First-principles data

At the r2SCAN+U level, Ba4ZnPu3O12 [P-1, no. 2] shows an energy above hull of 22 meV/atom and a density of 8.00 g/cm³.
According to r2SCAN, RbNa2BeF6 [C2/c, no. 15] has an energy above hull of 68 meV/atom, a cohesive energy of 4.02 eV/atom and a density of 2.33 g/cm³.
At the r2SCAN level, K3Na2PuO6 [C2/m] shows an energy above hull of 8 meV/atom, a cohesive energy of 4.21 eV/atom, a density of 4.54 g/cm³ and a formation energy with spin-orbit coupling of -2.181 eV/atom.
At the r2SCAN+U+rVV10 level, TiRuCl6 [P31m, no. 157] shows an energy above hull of 0.0 meV/atom and a density of 3.24 g/cm³.
According to r2SCAN+rVV10, Ca(SH)Br [P63mc] has an energy above hull of 29 meV/atom, a cohesive energy of 3.80 eV/atom and a density of 2.61 g/cm³.
At the r2SCAN+U+rVV10 level, WI2Cl2 [Cmmm] shows an energy above hull of 98 meV/atom and a density of 5.51 g/cm³.
At the r2SCAN+U+rVV10 level, Cs2Tl2MnCl6 [C2/m, no. 12] shows an energy above hull of 90 meV/atom, a density of 4.26 g/cm³ and a formation energy with spin-orbit coupling of -1.618 eV/atom.
At the r2SCAN+rVV10 level, Tl3RuBr7 [P1, no. 1] shows an energy above hull of 48 meV/atom, a cohesive energy of 2.87 eV/atom, a density of 6.42 g/cm³ and a formation energy with spin-orbit coupling of -0.632 eV/atom.
At the r2SCAN level, defect chalcopyrite MnGa2Se4 shows an energy above hull of 0.0 meV/atom, a cohesive energy of 3.51 eV/atom and a density of 4.81 g/cm³.
At the r2SCAN+rVV10 level, Cs4PbGe3Br12 [Im-3m, no. 229] shows an energy above hull of 22 meV/atom, a cohesive energy of 3.09 eV/atom, a density of 4.54 g/cm³ and a formation energy with spin-orbit coupling of -1.266 eV/atom.
At the r2SCAN level, Sc7Cl12 [R3, no. 146] shows an energy above hull of 22 meV/atom, a cohesive energy of 4.40 eV/atom and a density of 2.82 g/cm³.
At the r2SCAN+rVV10 level, C9H12Cl2NO4P [P-1, no. 2] shows an energy above hull of 189 meV/atom, a cohesive energy of 4.63 eV/atom and a density of 1.67 g/cm³.
At the r2SCAN+U+rVV10 level, C7H9CoNO7 [P-1, no. 2] shows an energy above hull of 128 meV/atom and a density of 2.12 g/cm³.
At the r2SCAN+U level, BaFe(CO3)2 [P-1, no. 2] shows an energy above hull of 20 meV/atom and a density of 4.12 g/cm³.
According to r2SCAN, Na2Be2F7 [C2/m, no. 12] has an energy above hull of 63 meV/atom, a cohesive energy of 4.41 eV/atom and a density of 2.31 g/cm³.
Experiment gives GeS (Pnma) a cohesive energy of 3.71 eV per atom (heats of formation). Experiment gives GeS (amorphous) a density of 3.31 g/cm³ (freshly precipitated powder). According to r2SCAN, GeS [P2_12_12_1, no. 19] has an energy above hull of 95 meV/atom, a cohesive energy of 3.62 eV/atom and a density of 3.75 g/cm³.
At the r2SCAN+rVV10 level, C5H6Br2S5 [P-1, no. 2] shows an energy above hull of 149 meV/atom, a cohesive energy of 3.93 eV/atom and a density of 2.29 g/cm³.
At the r2SCAN+U+rVV10 level, PbMnInCl5 [C2/c, no. 15] shows an energy above hull of 95 meV/atom, a density of 3.74 g/cm³ and a formation energy with spin-orbit coupling of -1.243 eV/atom.
At the r2SCAN+U level, NiPa2O6 [Pnnm, no. 58] shows an energy above hull of 84 meV/atom, a density of 7.67 g/cm³ and a formation energy with spin-orbit coupling of -3.289 eV/atom.
At the r2SCAN+U level, LiWF6 [P-1] shows an energy above hull of 0.0 meV/atom and a density of 4.92 g/cm³.
At the r2SCAN level, pyrochlore Tb2Sn2O7 (remark: 4f levels left out) shows an energy above hull of 0.0 meV/atom, a density of 7.84 g/cm³ and a formation energy with spin-orbit coupling of -2.852 eV/atom.
At the r2SCAN+rVV10 level, Cs3KTh2S6 [C2/m] shows an energy above hull of 14 meV/atom, a cohesive energy of 4.81 eV/atom, a density of 4.66 g/cm³ and a formation energy with spin-orbit coupling of -1.937 eV/atom.
At the r2SCAN+rVV10 level, SrYAgTe2Se [Cmcm] shows an energy above hull of 27 meV/atom, a cohesive energy of 4.40 eV/atom, a density of 6.00 g/cm³ and a formation energy with spin-orbit coupling of -1.528 eV/atom.
According to r2SCAN+U, CoGeF6 [R-3, no. 148] has an energy above hull of 0.0 meV/atom and a density of 4.29 g/cm³.
According to r2SCAN+rVV10, C18H14F4N2O2 [P-1] has an energy above hull of 322 meV/atom, a cohesive energy of 5.07 eV/atom and a density of 1.66 g/cm³.
According to r2SCAN+rVV10, NaPmSe2 [R-3m, no. 166] (remark: 4f levels left out) has an energy above hull of 0.0 meV/atom and a density of 5.11 g/cm³.
At the r2SCAN+rVV10 level, LiAuIn2Te4 [I-42m, no. 121] shows an energy above hull of 33 meV/atom, a cohesive energy of 3.08 eV/atom, a density of 6.04 g/cm³ and a formation energy with spin-orbit coupling of -0.475 eV/atom.
According to r2SCAN+rVV10, C3H5N7O5 [P21] has an energy above hull of 502 meV/atom, a cohesive energy of 4.34 eV/atom and a density of 1.93 g/cm³.
According to r2SCAN+rVV10, Cs2Mn3Te4 [Ibam, no. 72] has an energy above hull of 0.0 meV/atom, a cohesive energy of 3.39 eV/atom, a density of 5.00 g/cm³ and a formation energy with spin-orbit coupling of -0.946 eV/atom.
In experiments on Pr3Si2S8Br (C2/c), the density is 4.168 g/cm³ (single crystal, X-ray density). According to r2SCAN, Pr3Si2S8Br [C2/c, no. 15] (remark: 4f levels left out) has an energy above hull of 0.0 meV/atom and a density of 4.02 g/cm³.
According to r2SCAN, AsP2O7 [P1] has an energy above hull of 3 meV/atom, a cohesive energy of 4.86 eV/atom and a density of 3.30 g/cm³.
According to r2SCAN+rVV10, Rb2PrCl5 [Pnma, no. 62] (remark: 4f levels left out) has an energy above hull of 0.0 meV/atom and a density of 3.46 g/cm³.